## TiFe3Ni12 (P4/mmm)
r²SCAN results
E_hull: 17 meV/atom
crystal binding energy relative to isolated atoms: 4.85 eV per atom
density of states at the Fermi energy: 0.59 per eV per atom
band value of the electronic specific heat coefficient: 22.4 mJ/(mol K²)
theoretical density: 8.67 g/cm^3

## ScZr₄N₄ (I4/m)
r²SCAN results
E_hull: 45 meV/atom
crystal binding energy relative to isolated atoms: 6.89 eV per atom
density of states at the Fermi energy: 0.37 per eV per atom
band value of the electronic specific heat coefficient: 7.74 mJ/(mol K²)
theoretical density: 6.41 g/cm^3

## ordered Ga₀.₅Al₀.₅Sb (R3m)
r²SCAN results
lowest zone-center optical phonon frequency (negative if imaginary): 46.17 cm^-1
constant-pressure heat capacity at 300 K: 46.66 J/(mol K)

## TiVPtSe6 (Cm)
PBEsol+DMFT results
Sommerfeld coefficient: 44.001 mJ/(mol K²)

## Rh₅AuIn₄ (P4/mmm)
r²SCAN results
E_hull: 38 meV/atom
crystal binding energy relative to isolated atoms: 4.41 eV per atom
density of states at the Fermi energy: 0.38 per eV per atom
band value of the electronic specific heat coefficient: 9.0 mJ/(mol K²)
theoretical density: 11.92 g/cm^3
formation energy with SOC: -0.390 eV per atom

## NiIr2 (I4/mmm)
r²SCAN results
E_hull: 55 meV/atom
crystal binding energy relative to isolated atoms: 6.26 eV per atom
density of states at the Fermi energy: 1.00 per eV per atom
band value of the electronic specific heat coefficient: 7.08 mJ/(mol K²)
theoretical density: 18.8 g/cm^3
formation energy with SOC: 0.029 eV per atom

## La₃ZrP₅ (P6₃/mcm)
r²SCAN results
E_hull: 122 meV/atom
crystal binding energy relative to isolated atoms: 5.28 eV per atom
density of states at the Fermi energy: 0.24 per eV per atom
band value of the electronic specific heat coefficient: 5.13 mJ/(mol K²)
theoretical density: 5.44 g/cm^3

## Mg2FeB6 (Pbam)
r²SCAN results
E_hull: 1 meV/atom
crystal binding energy relative to isolated atoms: 5.23 eV per atom
density of states at the Fermi energy: 0.20 per eV per atom
band value of the electronic specific heat coefficient: 4.14 mJ/(mol K²)
theoretical density: 3.57 g/cm^3

## Ba₆Se₅ (C2/m)
r2SCAN+rVV10 results
E_hull: 34 meV/atom
crystal binding energy relative to isolated atoms: 4.59 eV per atom
density of states at the Fermi energy: 0.40 per eV per atom
band value of the electronic specific heat coefficient: 10.3 mJ/(mol K²)
theoretical density: 4.73 g/cm^3

## Ir₂Co₃PtAl₂ (Pmmm)
PBEsol+DMFT results
Sommerfeld coefficient: 55.064 mJ/(mol K²)

## LaY₂Mg (P4/mmm)
r²SCAN results
E_hull: 19 meV/atom
crystal binding energy relative to isolated atoms: 3.51 eV per atom
density of states at the Fermi energy: 0.82 per eV per atom
band value of the electronic specific heat coefficient: 7.72 mJ/(mol K²)
theoretical density: 4.43 g/cm^3

## CuAgZn₂ (I-4m2)
r²SCAN results
E_hull: 64 meV/atom
crystal binding energy relative to isolated atoms: 2.46 eV per atom
density of states at the Fermi energy: 0.22 per eV per atom
band value of the electronic specific heat coefficient: 2.12 mJ/(mol K²)
theoretical density: 8.93 g/cm^3

## Cs₄TlCe₃Se₈ (R-3m)
r2SCAN+rVV10 results
E_hull: 39 meV/atom
crystal binding energy relative to isolated atoms: 4.20 eV per atom
density of states at the Fermi energy: 1.11 per eV per atom
band value of the electronic specific heat coefficient: 42.1 mJ/(mol K²)
theoretical density: 5.41 g/cm^3

## Sc₄In₂O₉ (P-3c1)
r²SCAN results
vibrational entropy at 50 K: 10 J/(mol K)
vibrational entropy at 100 K: 51 J/(mol K)
vibrational entropy at 200 K: 165 J/(mol K)
vibrational entropy at 298 K: 268 J/(mol K)
vibrational entropy at 600 K: 495 J/(mol K)
vibrational entropy at 1000 K: 678 J/(mol K)

## La₂CoN (Immm)
r2SCAN+rVV10 results
E_hull: 137 meV/atom
crystal binding energy relative to isolated atoms: 5.25 eV per atom
density of states at the Fermi energy: 0.51 per eV per atom
band value of the electronic specific heat coefficient: 4.80 mJ/(mol K²)
theoretical density: 6.09 g/cm^3

## Ti2Ni2RhPtAl2 (P-4m2)
r²SCAN results
E_hull: 30 meV/atom
crystal binding energy relative to isolated atoms: 5.45 eV per atom
density of states at the Fermi energy: 0.36 per eV per atom
band value of the electronic specific heat coefficient: 6.80 mJ/(mol K²)
theoretical density: 8.58 g/cm^3
formation energy with SOC: -0.827 eV per atom

## Ni3ZnC (Pm-3m), +0.8% biaxial strain in the (001) plane
PBEsol+DMFT results
Sommerfeld coefficient: 12.525 mJ/(mol K²)

## YPtAs (P6₃/mmc)
r²SCAN results
E_hull: 0.0 meV/atom
crystal binding energy relative to isolated atoms: 5.60 eV per atom
density of states at the Fermi energy: 0.23 per eV per atom
band value of the electronic specific heat coefficient: 1.65 mJ/(mol K²)
theoretical density: 9.84 g/cm^3
formation energy with SOC: -1.361 eV per atom

## Ti₂Nb (Pmmn)
r²SCAN results
E_hull: 83 meV/atom
crystal binding energy relative to isolated atoms: 5.18 eV per atom
density of states at the Fermi energy: 0.92 per eV per atom
band value of the electronic specific heat coefficient: 6.48 mJ/(mol K²)
theoretical density: 5.94 g/cm^3

## alpha-Zn3(PO4)2 (C2/c)
r²SCAN results
vibrational entropy at 50 K: 23 J/(mol K)
vibrational entropy at 100 K: 74 J/(mol K)
vibrational entropy at 200 K: 168 J/(mol K)
vibrational entropy at 298 K: 246 J/(mol K)
vibrational entropy at 600 K: 424 J/(mol K)
vibrational entropy at 1000 K: 575 J/(mol K)
experimental value: Zn3(PO4)2 (phase not stated): standard entropy = 237 J/(mol K) (298 K)

## W₂IrRu (Cmmm)
PBEsol results
lowest zone-center optical phonon frequency (negative if imaginary): 81.18 cm^-1
direction-averaged CLTE at 300 K: 6.234 ×10⁻⁶ K⁻¹
Grüneisen γ(300 K): 2.368
constant-pressure heat capacity at 300 K: 98.84 J/(mol K)
298.15 K entropy: 141.92 J/(mol K)

## TiAl₅(010) surface (C2/m), slab thickness = 12.8 Å
PBEsol+DMFT results
Sommerfeld coefficient: 8.658 mJ/(mol K²)

## ordered Si₀.₇₅Ge₀.₂₅O₂ (C2)
r²SCAN results
direction-averaged CLTE at 300 K: 19.75 ×10⁻⁶ K⁻¹
Grüneisen γ(300 K): 0.534
constant-pressure heat capacity at 300 K: 46.65 J/(mol K)
298.15 K entropy: 47.64 J/(mol K)

## Sc₃PdGa₂ (P4/mmm)
PBEsol+DMFT results
Sommerfeld coefficient: 5.886 mJ/(mol K²)